DFT results

| formula | space group | theory | result |
|---|---|---|---|
| trigonal RuTlCsCl6 | P312 | r2SCAN+rVV10 shifted to the HSE06 gap | E_onset (direct absorption, α = 10/μm) 1.45 eV |
| garnet-type Fe2Li3Na3F12 | - | r2SCAN+U shifted to the HSE06 gap | E_onset (direct absorption, α = 10/μm) 6.41 eV; linear absorption coefficient (direct transitions, 589 nm) 0.00 per μm; theoretical maximum power conversion efficiency of a 0.5 μm thick solar cell from direct absorption 0.0 % |
| orthorhombic AgFrF5 | Immm | r2SCAN shifted to the HSE06 gap | E_onset (direct absorption, α = 10/μm) 1.43 eV; theoretical maximum power conversion efficiency of a 0.5 μm thick solar cell from direct absorption 31.0 % |
| monoclinic FeCo3MgO8 | C2/m | r2SCAN+U shifted to the HSE06 gap | E_onset (direct absorption, α = 10/μm) 2.87 eV; linear absorption coefficient (direct transitions, 589 nm) 0.00 per μm |